We ran r2SCAN, harmonic, at constant volume on Y10TiB16O3 (P-3m1) and found that its constant-volume heat capacity at 298 K (r2SCAN, harmonic approximation) is 552 J/(mol K).